First-principles data

Task: estimate the r2SCAN+rVV10 result for AgBr6CsSn in P312, no. 149.
Answer: calculated smallest valence-to-conduction band separation at the same k-point 1.52 eV and calculated band-gap energy (incl. SOC) 1.47 eV

Q: What does PBEsol give for Mg3Te5Zn2 in Cm, no. 8?
A: The E_f is -0.64 eV per atom.

Q: What does r2SCAN+U give for Ag3Ni2F7 in I4/mmm?
A: The average spin moment per Ni atom including induced moments is 2 μ_B.

Task: estimate the r2SCAN+rVV10 result for PbCu2(AsO4)(OH)3·2H2O in P21/c.
Answer: E_f -1.11 eV per atom

Q: What does r²SCAN give for Mg3Nb2O8 in C2/m, no. 12?
A: The F_vib including zero-point energy at 50 K is 73 meV/atom, the F_vib including zero-point energy at 100 K is 72 meV/atom, the F_vib including zero-point energy at 200 K is 65 meV/atom, the F_vib including zero-point energy at 298 K is 52 meV/atom, the F_vib including zero-point energy at 600 K is -26 meV/atom and the F_vib including zero-point energy at 1000 K is -183 meV/atom.

Task: estimate the r2SCAN+rVV10 shifted to the HSE06 gap result for AgCl6RbTl in C2, no. 5.
Answer: calculated absorption onset relative to the band gap 0.07 eV, threshold energy for direct absorption of 10 per micrometer 2.68 eV, direct contribution to the absorption coefficient at 589 nm 3.6 per μm and η_max of an ideal 0.5 μm thick solar cell (direct transitions only) 14.3 %

Q: What does r2SCAN+rVV10 give for As2BiSb in Pmc21, no. 26?
A: The ρ is 7.17 g/cc, the E_compound − E_competing phases is 28 meV/atom and the cohesive energy per atom is 2.87 eV per atom.

Task: estimate the r2SCAN and r2SCAN+rVV10 result for AgP2Se6Y in P-31c, no. 163.
Answer: total (electronic + ionic) dielectric constant 11.3

Task: estimate the r²SCAN result for Y2CH2 in P-3m1.
Answer: average volume of yttrium atoms by Bader partitioning 14.6 Å3, average volume of carbon atoms by Bader partitioning 20.5 Å3 and average volume of hydrogen atoms by Bader partitioning 10.1 Å3

Q: What does r2SCAN+U give for FeH2Li3O10P2V in P1, no. 1?
A: The E_f is -2.26 eV per atom.

Q: What does r²SCAN give for SiO2 in P21/c (+0.75% biaxial strain in the (100) plane)?
A: The frequency of the lowest Γ-point optical mode (negative values denote imaginary frequencies) is 24.43 cm⁻¹, the mean clamped-ion dielectric constant is 2.163 and the directionally averaged long-wavelength refractive index is 1.471.
Measurements on unstrained SiO2 (amorphous) find a refractive index of 1.46 (infrared). Measurements on unstrained SiO2 (α-quartz, P3121) find an electronic permittivity of 2.4.

Q: What does r²SCAN give for Au5BiCu in P4/mmm, no. 123?
A: The N(EF) is 0.39 per eV per atom.

Q: What does HSE06 give for Ni7Ga in I4/mmm (on the lattice of Fe7Ga)?
A: The calculated band gap Eg is 0.00 eV.

Task: estimate the r²SCAN result for Ca3Cu2Ge4 in C2/m, no. 12 (remark: metallic, and in good metals electrons carry most of the heat).
Answer: Pugh's ductility index (B/G) 1.58, longitudinal acoustic velocity 5.01 km s⁻¹, transverse sound velocity 2.94 km s⁻¹, Debye-averaged speed of sound 3.26 km s⁻¹, T_Debye 350 K and minimum phonon thermal conductivity 0.79 W m-1 K-1

Task: estimate the r2SCAN+rVV10 result for BrI5Ti2 in Cm, no. 8.
Answer: average Ti-site bond length (6 nearest neighbors) 2.771 angstrom

Task: estimate the r²SCAN result for AuTaF6 in R-3 (remark: elastically unstable).
Answer: elastic stiffness constant C15 1.5 GPa

Q: What does r²SCAN give for a neutral Vac_Ag center in Ag (under silver-rich conditions)?
A: The defect formation energy (no ionic relaxation) is 0.89 eV and the net magnetic moment change Δμ is 0.0 μ_B.

Task: estimate the r2SCAN+U result for Cl6CsNpTl2 in P21/c, no. 14.
Answer: net magnetic moment μ 0.40 μB per atom

Q: What does HSE06+SOC give for n-type conduction in Ca2O3Zn in Cmc21, no. 36?
A: The S at carrier concentration 1e+18 cm⁻³ and T = 900 K is -525 uV/K, the S at carrier concentration 1e+19 cm⁻³ and T = 900 K is -328 uV/K and the S at carrier concentration 1e+20 cm⁻³ and T = 900 K is -148 uV/K.

Task: estimate the r2SCAN+rVV10 result for Ba2SrPd4Bi3 in P-4m2.
Answer: real permittivity ε′ at 633 nm 3.2 and dielectric loss factor ε″ at 633 nm wavelength 11

Q: What does r²SCAN give for the (010) surface of W2OsB2 in Pnnm?
A: The surface energy is 2.84 J/m².

Task: estimate the ωB97X result for a neutral S_Pb center (site 3 of 3) in Pb3S5Zn2 in Cm, no. 8 (supercell size: 30 atoms).
Answer: calculated largest gap near EF 5.869 eV and calculated gap between the highest occupied and lowest unoccupied levels 5.869 eV

Q: What does PBEsol give for Mo3Al2C in P4132 (-1.5% biaxial strain in the (110) plane)?
A: The electronic density of states near the Fermi level (within about 0.4 eV) is 0.646 states/eV per atom, the energy difference ΔE with respect to the unstrained lattice is 8.077 meV/atom and the average in-plane normal stress (+ tensile, − compressive) is -6.633 GPa.

Q: What does r2SCAN+U give for SrCrReO6 in P312?
A: The splitting between the top valence band and the next same-spin band is 0.01 eV.

Task: estimate the r2SCAN+SOC result for zeta-O5V2 (remark: The holes are so heavy that they may hop rather than move in bands, which the calculation assumes).
Answer: S_undoped(900 K) with DOS scattering -837 uV/K

Q: What does r²SCAN give for cotunnite-type SrH2 in Pnma (at 300 K)?
A: The median mean free path of heat carriers is 25 nm, the v_median of heat-carrying phonons is 2.1 km s⁻¹ and the median relaxation time of heat-carrying phonons is 12 ps.

Q: What does r²SCAN give for InIrLa in Pnma, no. 62?
A: The L* value is 77, the CIELAB a* (+ red, − green) is -2, the CIELAB b* is 1 and the C* (CIELAB color) is 3.

Q: What does the bands' velocities (r2SCAN, with PBEsol's spin-orbit correction) give for HfTaW3Zr in R3m, no. 160 (spin-orbit: if heavy)?
A: The Drude plasma energy at the r2SCAN level, with any correction for the spin-orbit interaction is 3.81 eV.

Q: What does HSE06 give for a Mo_Cr center in AgCr2H4O10Sc in P-1, no. 2 (on 1 of 6 sublattice sites)?
A: The calculated largest gap near EF is 3.464 eV and the calculated gap between the highest occupied and lowest unoccupied levels is 3.464 eV.

Task: estimate the r²SCAN result for GeO3Sr in P212121, no. 19 (remark: without LO-TO splitting).
Answer: highest phonon wavenumber at q = 0 (without LO–TO splitting) 813 cm⁻¹

Task: estimate the dielectric-dependent PBE0 result for a-Be0.8Si0.2O1.2/WS2 monolayer (remark: a learned potential made the glass; this method failed its lab check).
Answer: calculated energy gap of the insulator 8.354 eV

Task: estimate the r²SCAN result for GaIr4Zn3 in I4/mmm, no. 139.
Answer: ⟨q_Bader⟩(Ir) -0.69 e, ⟨q_Bader⟩(Zn) 0.63 e and ⟨q_Bader⟩(Ga) 0.87 e